PbAlCl5 [No. 15] was studied in r²SCAN+rVV10, where its conduction-band density-of-states effective mass equals 2.7 m₀, its conduction band effective density of states N_c at 300 K equals 1.1e+20 cm⁻³, its energy distance from the lowest conduction band to the next equals 0.17 eV, its effective mass (holes) equals 0.68 m₀, its effective hole mass for density of states calculations equals 2.4 m₀ and its effective density of states in the valence band at 300 K equals 9.5e+19 cm⁻³.
C18H24CuN6O6 [No. 2] was studied in r²SCAN+rVV10, where its conduction-band density-of-states effective mass equals 8.7 m₀, its conduction band effective density of states N_c at 300 K equals 6.4e+20 cm⁻³, its separation between the lowest conduction band and the next one of the same spin equals 1.60 eV, its energy separation to the opposite-spin conduction band minimum equals 1.65 eV, its effective mass (holes) equals 26 m₀ and its effective hole mass for density of states calculations equals 8.9 m₀.
Within r²SCAN, Na3Ca2TcO6 [No. 12] is found to have a conduction-band density-of-states effective mass of 15 m₀, a conduction band effective density of states N_c at 300 K of 1.4e+21 cm⁻³, a separation between the lowest conduction band and the next one of the same spin of 2.94 eV, an energy separation to the opposite-spin conduction band minimum of 0.77 eV, an effective mass (holes) of 5.7 m₀ and an effective hole mass for density of states calculations of 7.1 m₀.
Cs2NiGeBr6 [No. 225] was studied in r²SCAN+U+rVV10, where its conduction-band density-of-states effective mass equals 3.9 m₀, its conduction band effective density of states N_c at 300 K equals 1.9e+20 cm⁻³, its separation between the lowest conduction band and the next one of the same spin equals 0.00 eV, its effective mass (holes) equals 0.66 m₀, its effective hole mass for density of states calculations equals 1.4 m₀ and its effective density of states in the valence band at 300 K equals 4.2e+19 cm⁻³.
Within r²SCAN+rVV10, SrPdTe [No. 194] is found to have a conduction-band density-of-states effective mass of 0.079 m₀, a conduction band effective density of states N_c at 300 K of 5.6e+17 cm⁻³, an energy distance from the lowest conduction band to the next of 0.50 eV, an effective mass (holes) of 0.17 m₀, an effective hole mass for density of states calculations of 0.34 m₀ and an effective density of states in the valence band at 300 K of 5e+18 cm⁻³.
Within r²SCAN+rVV10, Li2PuBr6 [No. 163] is found to have a conduction-band density-of-states effective mass of 15 m₀, a conduction band effective density of states N_c at 300 K of 1.4e+21 cm⁻³, a separation between the lowest conduction band and the next one of the same spin of 0.00 eV, an energy separation to the opposite-spin conduction band minimum of 1.15 eV, an effective mass (holes) of 2.5 m₀ and an effective hole mass for density of states calculations of 1.7 m₀.
Within r²SCAN, disilver dimolybdate [No. 12] is found to have a conduction-band density-of-states effective mass of 4.1 m₀, a conduction band effective density of states N_c at 300 K of 2.1e+20 cm⁻³, an energy distance from the lowest conduction band to the next of 0.17 eV, an effective mass (holes) of 2.5 m₀, an effective hole mass for density of states calculations of 9.2 m₀ and an effective density of states in the valence band at 300 K of 7e+20 cm⁻³.
RbNaUBr6 [P-31c] was studied in r²SCAN+U, where its conduction-band density-of-states effective mass equals 14 m₀, its conduction band effective density of states N_c at 300 K equals 1.3e+21 cm⁻³, its separation between the lowest conduction band and the next one of the same spin equals 0.00 eV, its energy separation to the opposite-spin conduction band minimum equals 1.00 eV, its effective mass (holes) equals 24 m₀ and its effective hole mass for density of states calculations equals 14 m₀.